Calculated properties

Task: estimate the PBEsol+DMFT result for Ni₆BiSb (Cmmm, #65).
Answer: largest lasting moment of a d shell in the paramagnet 0.118 μB, largest instantaneous moment of a d shell 0.965 μB and mass enhancement of the quasiparticles 1.513

Task: estimate the PBEsol+DMFT result for Ti₄Cu₃O₁₂ (Im3̄, #204).
Answer: largest lasting moment of a d shell in the paramagnet 0.258 μB and largest instantaneous moment of a d shell 0.849 μB

Q: What does PBEsol+DMFT give for BaFeCoP₂ (I4̄m2, #119)?
A: The largest lasting moment of a d shell in the paramagnet is 0.145 μB, the largest instantaneous moment of a d shell is 1.705 μB and the mass enhancement of the quasiparticles is 1.235.

Q: What does PBEsol+DMFT give for V₂Al₅Fe (Cmmm, #65) (at 5 GPa)?
A: The largest lasting moment of a d shell in the paramagnet is 2.037 μB and the largest instantaneous moment of a d shell is 2.414 μB.

Q: What does PBEsol+DMFT give for ZrMn2Cu3 (P4/mmm) (on the lattice of ZrMn2Zn3)?
A: The largest lasting moment of a d shell in the paramagnet is 3.635 μB and the largest instantaneous moment of a d shell is 3.755 μB.

Task: estimate the PBEsol+DMFT result for CoPtCu5 (R3m).
Answer: largest lasting moment of a d shell in the paramagnet 1.254 μB, largest instantaneous moment of a d shell 1.782 μB and mass enhancement of the quasiparticles 2.967

Task: estimate the PBEsol+DMFT result for 2H-chromium disulfide.
Answer: largest lasting moment of a d shell in the paramagnet 0.087 μB and largest instantaneous moment of a d shell 1.955 μB

Q: What does PBEsol+DMFT give for NbFeIr₂ (P4/mmm, #123)?
A: The largest lasting moment of a d shell in the paramagnet is 0.861 μB, the largest instantaneous moment of a d shell is 1.969 μB and the mass enhancement of the quasiparticles is 1.737.

Task: estimate the PBEsol+DMFT result for Ni₂AgCuIn₂ (P3m1, #156).
Answer: largest lasting moment of a d shell in the paramagnet 0.084 μB, largest instantaneous moment of a d shell 0.953 μB and mass enhancement of the quasiparticles 1.296

Task: estimate the PBEsol+DMFT result for a substitutional gold impurity at the molybdenum site (Au_Mo) in wolframite-type nickel molybdate (1 in 4) (remark: not the ground state).
Answer: largest lasting moment of a d shell in the paramagnet 1.769 μB and largest instantaneous moment of a d shell 1.843 μB

Task: estimate the PBEsol+DMFT result for Ti6Co5Cu (Immm).
Answer: largest lasting moment of a d shell in the paramagnet 0.455 μB, largest instantaneous moment of a d shell 1.637 μB and mass enhancement of the quasiparticles 1.522

Q: What does PBEsol+DMFT give for Ti₂PtAl₃ (Cmmm, #65) (+4.5% shear strain between [100] and [010])?
A: The largest lasting moment of a d shell in the paramagnet is 0.275 μB, the largest instantaneous moment of a d shell is 1.650 μB and the mass enhancement of the quasiparticles is 1.250.

Task: estimate the PBEsol+DMFT result for inverse Heusler Mn₂CoSi.
Answer: largest lasting moment of a d shell in the paramagnet 2.768 μB and largest instantaneous moment of a d shell 3.098 μB

Q: What does PBEsol+DMFT give for the (001) surface of ScMnGe (P4/nmm, #129) (13.4 Å film)?
A: The largest lasting moment of a d shell in the paramagnet is 2.268 μB and the largest instantaneous moment of a d shell is 2.807 μB.

Q: What does PBEsol+DMFT give for WRu₅ (P6̄2m, #189)?
A: The largest lasting moment of a d shell in the paramagnet is 0.107 μB, the largest instantaneous moment of a d shell is 1.567 μB and the mass enhancement of the quasiparticles is 1.152.

Task: estimate the PBEsol+DMFT result for MnFe₂Al (P4/mmm, #123) (on the lattice of MnFe2Ga).
Answer: largest lasting moment of a d shell in the paramagnet 2.324 μB and largest instantaneous moment of a d shell 2.837 μB